crystal  space group  method  remark  result
AlGa2Sr4  No. 166  HSE06 hybrid DFT  -  unit cell volume (hexagonal axes, 21 atoms) 720.2 Å³
potassium tetrasilicate  No. 2  r2SCAN meta-GGA  -  conventional cell volume (Z = 2) 473.4 Å³
Ca2SrTi3O9  Amm2  DFT (PBEsol)  -  volume of the unit cell (Z = 2) 346.9 Å³; volume per atom 11.56 Å³
SnCoCe3  No. 221  mBEEF  doubtful  cell volume (5 atoms) 133.0 Å³
Al2CoIr2  No. 139  DFT (PBEsol)  -  unit cell volume (10 atoms) 133.8 Å³
Os4LaB4  No. 86  DFT (PBE)  -  unit cell volume 235.1 Å³; number of atoms in the cell 18
Sc2Ag2In  P4/mbm  r2SCAN meta-GGA  -  unit cell volume 205.5 Å³; number of formula units Z 2
SnHfSc2C  No. 123  DFT-LDA  -  unit cell volume 86.98 Å³; number of atoms in the cell 5; volume per atom 17.40 Å³
zirconium nickel stannide  No. 186  r2SCAN meta-GGA  -  unit-cell volume (6 atoms) 110.9 Å³
VNbSrO6  No. 143  r2SCAN meta-GGA  -  unit-cell volume 123.1 Å³; number of formula units Z 1; volume per atom 13.68 Å³
Ga2AgLiTe4  No. 82  r2SCAN meta-GGA  -  conventional cell volume (16 atoms) 485.2 Å³
TiTa2Ba3O9  No. 164  DFT (PBEsol)  -  volume of the conventional unit cell (15 atoms) 198.6 Å³
PtRhCoV  No. 47  r2SCAN meta-GGA  -  cell volume V 53.36 Å³; number of atoms in the cell 4; volume per atom 13.34 Å³
PdZr6Si2  No. 189  PET-MAD-S 1.6 (machine-learned potential)  -  unit cell volume 180.5 Å³; number of atoms in the cell 9
Al3Ga4As7  No. 8  GFN1-xTB (tight binding)  -  volume of the conventional unit cell 643.4 Å³; number of formula units Z 2; volume per atom 22.98 Å³
AlPtLu2  No. 38  BEEF-vdW  -  cell volume V (8 atoms) 180.6 Å³
CdPb3Se2Te2  No. 160  DFT (PBEsol)  -  unit-cell volume (hexagonal axes) 699.5 Å³; number of atoms in the cell 24; volume per atom 29.14 Å³
Zn3O  No. 143  r2SCAN meta-GGA  -  unit cell volume (Z = 18) 946.8 Å³
antimony(V) chloride  No. 194  PBE+D3  -  cell volume 380.9 Å³; number of atoms in the cell 12; volume per atom 31.74 Å³
LiBaSeF  No. 129  PET-MAD-S 1.6 (machine-learned potential)  -  unit cell volume 173.1 Å³; number of formula units Z 2; volume per atom 21.64 Å³
Cs2RbKCd4P4  C2/m  DFT (PBEsol)  -  volume of the conventional unit cell 719.1 Å³; number of atoms in the cell 24
D024 Pd3Ti  No. 194  OFR2  -  conventional cell volume 232.5 Å³; number of atoms in the cell 16; volume per atom 14.53 Å³
Pb4Ir3CoNb4  No. 215  DFT (PBEsol)  -  conventional cell volume (12 atoms) 237.6 Å³
C16H8Se3  No. 19  r2SCAN+rVV10  -  unit cell volume 1254 Å³; number of formula units Z 4; volume per atom 11.61 Å³
spinel cobalt(II) chromite  No. 227  r2SCAN+D4  -  unit cell volume 570.1 Å³; number of formula units Z 8
Zn4CdMg3Si6As12S2  No. 1  r2SCANh  -  unit cell volume 623.6 Å³; number of formula units Z 1; volume per atom 22.27 Å³
Li8GeO6  No. 185  r2SCAN meta-GGA  -  conventional cell volume (30 atoms) 276.9 Å³
Mg(HSeO3)2·4H2O  No. 15  r2SCAN+rVV10  -  unit cell volume (Z = 4) 942.1 Å³
WNbS3Se  No. 12  PBE+D3(BJ)  -  unit cell volume 447.3 Å³; number of formula units Z 4
Cu2HgZn2  I4/mmm  r2SCAN+rVV10  -  volume of the conventional unit cell (Z = 2) 140.0 Å³
HgMgSi2As4  No. 42  PET-OMAD-S (machine-learned potential)  -  cell volume 754.9 Å³; number of formula units Z 4
Cu2In2Sr3O5Se2  No. 139  SevenNet-l3i5 (machine-learned potential)  -  unit cell volume (28 atoms) 483.6 Å³